DFT results

fcc Au (111)/rhombohedral CaMgC₂O₆ (213̄4) junction; r2SCAN+rVV10; shortest interatomic distance across the interface 2.33 Å; interfacial dipole shift 0.444 eV
rutile RuO₂ (101)/cubic InP (110) junction; r2SCAN+rVV10; shortest interatomic distance across the interface 1.64 Å; interfacial dipole shift 0.598 eV
B2 HoRh (110)/orthorhombic BaTiO₃ (010) junction; r2SCAN+rVV10; shortest interatomic distance across the interface 2.20 Å; interfacial dipole shift 0.20 eV
bcc W (110)/cubic Ca₃SnO (110) junction; r2SCAN+rVV10; shortest interatomic distance across the interface 2.80 Å; interfacial dipole shift 2.82 eV
Fd-3m ZnGa2O4(100) on P4mm BaTiO3(100); r2SCAN+rVV10; shortest interatomic distance across the interface 1.85 Å; interfacial dipole shift -0.127 eV
cubic Laves phase PrPt₂ (100)/tetragonal WO₃ (001) junction; r2SCAN+rVV10; shortest interatomic distance across the interface 2.36 Å; interfacial dipole shift -3.34 eV
body-centered tetragonal In (101)/tetragonal SnF₄ (001) junction; r2SCAN+rVV10; shortest interatomic distance across the interface 2.37 Å; interfacial dipole shift -3.07 eV
bcc Ta (111)/paraelectric BaAl₂O₄ (0001) junction; r2SCAN+rVV10; shortest interatomic distance across the interface 2.05 Å; interfacial dipole shift 0.61 eV
P63/mmc Ti3AlC2(0001) on P3221 SiO2(10-10); r2SCAN+rVV10; shortest interatomic distance across the interface 2.00 Å
P-62m Pd2Si(10-10) on P-4m2 InGaSb2(100) [zincblende (110)]; r2SCAN+rVV10; shortest interatomic distance across the interface 2.61 Å; interfacial dipole shift 0.69 eV
I4/mmm TiAl3(112) on R-3c Ga2O3(01-12); r2SCAN+rVV10; shortest interatomic distance across the interface 1.87 Å; interfacial dipole shift -0.01 eV
bcc W (111)/trigonal ZrSe₂ (0001) junction; r2SCAN+rVV10; shortest interatomic distance across the interface 2.39 Å; interfacial dipole shift -0.96 eV
C40 TaGe₂ (101̄0)/tetragonal NbP (001) junction; r2SCAN+rVV10; shortest interatomic distance across the interface 2.54 Å
fcc Al (110)/cubic ZnAl₂O₄ (110) junction; r2SCAN+rVV10; shortest interatomic distance across the interface 1.73 Å; interfacial dipole shift -0.656 eV
Pm-3m HoHg(110) on Pn-3m Cu2O(110); r2SCAN+rVV10; shortest interatomic distance across the interface 2.01 Å; interfacial dipole shift -0.526 eV
tetragonal Ni₃P (110)/rhombohedral Bi₂Te₂Se (0001) junction; r2SCAN+rVV10; shortest interatomic distance across the interface 2.53 Å
perovskite Ti₃AlC (100)/tetragonal Zn₃P₂ (001) junction; r2SCAN+rVV10; shortest interatomic distance across the interface 2.43 Å; interfacial dipole shift 0.771 eV
R3m NiS(10-11) on Fm-3m Li2Se(111); r2SCAN+rVV10; shortest interatomic distance across the interface 2.29 Å; interfacial dipole shift 1.37 eV
cubic Cu₃NbSe₄ (100)/α-Nd₂S₃ (100) junction; r2SCAN+rVV10; shortest interatomic distance across the interface 2.27 Å
rhombohedral Bi (0001)/rhombohedral TlBiTe₂ (0001) junction; r2SCAN+rVV10; shortest interatomic distance across the interface 3.37 Å; interfacial dipole shift 0.40 eV
Fm-3m Au(110) on R-3c GaF3(10-14); r2SCAN+rVV10; shortest interatomic distance across the interface 2.42 Å; interfacial dipole shift -2.76 eV
δ-NbN (100)/double perovskite Ca₃WO₆ (010) junction; r2SCAN+rVV10; shortest interatomic distance across the interface 1.95 Å; interfacial dipole shift -0.0174 eV
pyrochlore Bi₂Ru₂O₇ (111)/rhombohedral Bi₂Te₂Se (0001) junction; r2SCAN+rVV10; shortest interatomic distance across the interface 3.02 Å
trigonal BeF₂ (101̄0)/olivine-type Ca₂GeO₄ (100) junction; r2SCAN+rVV10; shortest interatomic distance across the interface 1.57 Å; interfacial dipole shift 3.46 eV